ZrSiO4 in Fmmm by rigid-ion Morse (force field) (remark: doubtful: it relaxed to a cell whose proportions differ from the given one's by over 8%) → unit cell volume 1205 Å³, number of formula units Z 8, volume per atom 25.10 Å³
CaCl2 in Fm-3m by vdW-DF-cx → unit cell volume (Z = 4) 293.8 Å³, volume per atom 24.48 Å³
tetragonal Ga₂ZnZr in I4/mmm, tetragonal by DFT (r2SCAN) → unit cell volume 270.2 Å³, number of atoms in the cell 16, volume per atom 16.89 Å³
tetragonal ZnPbO₂ in P4/nmm, tetragonal by rev-vdW-DF2 → unit cell volume 145.1 Å³, number of formula units Z 2
cubic RbCs₂SbF₆ in Fm3̄m, cubic by DFT (PBEsol) → unit cell volume 900.6 Å³, number of atoms in the cell 40
monoclinic Nb₆CS₂ in P2₁/c, monoclinic by DFT (r2SCAN) → unit cell volume (Z = 2) 275.9 Å³
tetragonal CaCsAs in P4/nmm, tetragonal by hybrid DFT (HSE06) → unit cell volume (6 atoms) 224.3 Å³
hexagonal CuNi₅Ru in P6̄m2, hexagonal by SevenNet-l3i5 (machine-learned potential) → unit cell volume (Z = 2) 160.8 Å³
Hg2OS in I-42d by vdW-DF-cx → unit cell volume 342.1 Å³, number of atoms in the cell 16, volume per atom 21.38 Å³
orthorhombic Pt₃Ni in Cmmm, orthorhombic by DFT (r2SCAN) → unit cell volume (8 atoms) 115.4 Å³, volume per atom 14.42 Å³
tetragonal RuZr₉ in P4/m, tetragonal by DFT (r2SCAN) → unit cell volume (10 atoms) 220.3 Å³, volume per atom 22.03 Å³
tetragonal silver perrhenate (AgReO₄) in I4₁/a, tetragonal by SevenNet-l3i5 (machine-learned potential) → unit cell volume 363.4 Å³, number of formula units Z 4